Y2ZrRh3 intermetallic in #164
functional: DFT (r2SCAN)
formation energy relative to the convex hull: 34 meV/atom
cohesive energy: 5.88 eV/atom
total density of states (TDOS) at EF: 0.58 per eV per atom
γ_band: 8.28 mJ/(mol K²)
theoretical density: 8.33 g/cm^3

Cu3Mn(PO4)4 in #6
functional: r2SCAN+U
formation energy relative to the convex hull: 70 meV/atom
total density of states (TDOS) at EF: 0.07 per eV per atom
γ_band: 4.1 mJ/(mol K²)
theoretical density: 3.44 g/cm^3

half-Heusler YPdSb
functional: DFT (r2SCAN)
heat capacity at constant volume (50 K): 27.9 J/(mol K)
heat capacity at constant volume (100 K): 55.5 J/(mol K)
heat capacity at constant volume (200 K): 69.0 J/(mol K)
heat capacity at constant volume (298 K): 72.3 J/(mol K)
heat capacity at constant volume (600 K): 74.1 J/(mol K)
heat capacity at constant volume (1000 K): 74.7 J/(mol K)

cesium silver fluoride (Cs3Ag2F7) in #139
functional: DFT (r2SCAN)
formation energy relative to the convex hull: 14 meV/atom
cohesive energy: 3.37 eV/atom
total density of states (TDOS) at EF: 0.24 per eV per atom
γ_band: 6.8 mJ/(mol K²)
theoretical density: 5.38 g/cm^3

Co2TiIn intermetallic in #225
functional: DFT (r2SCAN)
formation energy relative to the convex hull: 0.0 meV/atom
cohesive energy: 4.40 eV/atom
total density of states (TDOS) at EF: 0.29 per eV per atom
γ_band: 2.80 mJ/(mol K²)
theoretical density: 8.30 g/cm^3

MoC4O4F6 in #2
functional: r2SCAN+U+rVV10
heat capacity at constant volume (50 K): 61 J/(mol K)
heat capacity at constant volume (100 K): 112 J/(mol K)
heat capacity at constant volume (200 K): 180 J/(mol K)
heat capacity at constant volume (298 K): 225 J/(mol K)
heat capacity at constant volume (600 K): 306 J/(mol K)
heat capacity at constant volume (1000 K): 344 J/(mol K)

copper zirconium nitride (CuZr6N4) in #63
functional: DFT (r2SCAN)
formation energy relative to the convex hull: 5 meV/atom
cohesive energy: 6.69 eV/atom
total density of states (TDOS) at EF: 0.32 per eV per atom
γ_band: 8.4 mJ/(mol K²)
theoretical density: 7.14 g/cm^3

BaTe3O7 in #14
functional: DFT (r2SCAN)
vibrational entropy S_vib at T = 50 K: 37 J/(mol K)
vibrational entropy S_vib at T = 100 K: 97 J/(mol K)
vibrational entropy S_vib at T = 200 K: 200 J/(mol K)
vibrational entropy S_vib at T = 298 K: 280 J/(mol K)
vibrational entropy S_vib at T = 600 K: 449 J/(mol K)
vibrational entropy S_vib at T = 1000 K: 583 J/(mol K)

37.9B2O3–62.1SiO2 glass (mol%)
functional: r2SCAN+rVV10
remark: a learned potential made the glass; the cells have voids
vibrational contribution to the entropy at room temperature: 1.66 k_B per atom
ZPE: 118 meV/atom

calcium lutetium oxide (CaLu2O4) in #227
functional: DFT (r2SCAN)
heat capacity at constant volume (50 K): 24.5 J/(mol K)
heat capacity at constant volume (100 K): 61.6 J/(mol K)
heat capacity at constant volume (200 K): 116.9 J/(mol K)
heat capacity at constant volume (298 K): 142.8 J/(mol K)
heat capacity at constant volume (600 K): 165.2 J/(mol K)
heat capacity at constant volume (1000 K): 171.5 J/(mol K)

HfWCo in Imma
functional: a learned potential, quasi-harmonic to first order, at constant pressure, without any electrons' part, on a structure that the potential relaxed and DFT didn't
Cp at room temperature (MLIP): 72.0 J/(mol K)

Zr2Cu2Zn intermetallic in #127
functional: DFT (r2SCAN)
formation energy relative to the convex hull: 51 meV/atom
cohesive energy: 4.32 eV/atom
total density of states (TDOS) at EF: 0.83 per eV per atom
γ_band: 9.75 mJ/(mol K²)
theoretical density: 7.37 g/cm^3

yttrium scandium aluminum nitride (Y2ScAlN) in #123
functional: DFT (r2SCAN)
formation energy relative to the convex hull: 21 meV/atom
cohesive energy: 5.21 eV/atom
total density of states (TDOS) at EF: 0.48 per eV per atom
γ_band: 5.70 mJ/(mol K²)
theoretical density: 4.34 g/cm^3

Sc4AsSeS2 in #10
functional: DFT (r2SCAN)
formation energy relative to the convex hull: 22 meV/atom
cohesive energy: 5.35 eV/atom
total density of states (TDOS) at EF: 0.46 per eV per atom
γ_band: 8.72 mJ/(mol K²)
theoretical density: 4.34 g/cm^3

MoO(SO4) in #2
functional: r2SCAN+U
heat capacity at constant volume (50 K): 18.2 J/(mol K)
heat capacity at constant volume (100 K): 46.9 J/(mol K)
heat capacity at constant volume (200 K): 88.2 J/(mol K)
heat capacity at constant volume (298 K): 113.4 J/(mol K)
heat capacity at constant volume (600 K): 150.5 J/(mol K)
heat capacity at constant volume (1000 K): 164.5 J/(mol K)

Co3CuNi2 intermetallic in #156
functional: PBEsol+DMFT
Sommerfeld parameter γ: 87.78 mJ/(mol K²)

HgSiSe2 in #140
functional: r2SCAN+rVV10
formation energy relative to the convex hull: 99 meV/atom
cohesive energy: 3.02 eV/atom
total density of states (TDOS) at EF: 0.18 per eV per atom
γ_band: 1.72 mJ/(mol K²)
theoretical density: 5.61 g/cm^3
formation energy with SOC: -0.270 eV/atom

Ni8Pt6Al intermetallic in #2
functional: DFT (r2SCAN)
formation energy relative to the convex hull: 50 meV/atom
cohesive energy: 5.21 eV/atom
total density of states (TDOS) at EF: 0.96 per eV per atom
γ_band: 33.8 mJ/(mol K²)
theoretical density: 14.43 g/cm^3
formation energy with SOC: -0.212 eV/atom

Y2TiZnAs2O2 in #115
functional: DFT (r2SCAN)
formation energy relative to the convex hull: 108 meV/atom
cohesive energy: 5.34 eV/atom
total density of states (TDOS) at EF: 0.38 per eV per atom
γ_band: 7.20 mJ/(mol K²)
theoretical density: 5.69 g/cm^3

nickel manganese silicide (Ni2MnSi) in #119
functional: DFT (r2SCAN)
formation energy relative to the convex hull: 132 meV/atom
cohesive energy: 4.68 eV/atom
total density of states (TDOS) at EF: 0.44 per eV per atom
γ_band: 4.20 mJ/(mol K²)
theoretical density: 7.35 g/cm^3

barium palladium silver germanide (BaPdAgGe2) in #119
functional: DFT (r2SCAN)
formation energy relative to the convex hull: 67 meV/atom
cohesive energy: 3.84 eV/atom
total density of states (TDOS) at EF: 0.47 per eV per atom
γ_band: 5.55 mJ/(mol K²)
theoretical density: 7.50 g/cm^3

sodium plutonium tin telluride (Na2PuSnTe4) in #10
functional: r2SCAN+rVV10
formation energy relative to the convex hull: 22 meV/atom
cohesive energy: 3.39 eV/atom
total density of states (TDOS) at EF: 0.38 per eV per atom
γ_band: 7.12 mJ/(mol K²)
theoretical density: 6.03 g/cm^3
formation energy with SOC: -0.947 eV/atom

RuPtCuAl3 intermetallic in #25
functional: PBEsol+DMFT
Sommerfeld parameter γ: 19.962 mJ/(mol K²)

molybdenum iron carbide (Mo3Fe3C) in #227
functional: DFT (r2SCAN)
formation energy relative to the convex hull: 59 meV/atom
cohesive energy: 5.50 eV/atom
total density of states (TDOS) at EF: 0.79 per eV per atom
γ_band: 13.09 mJ/(mol K²)
theoretical density: 8.87 g/cm^3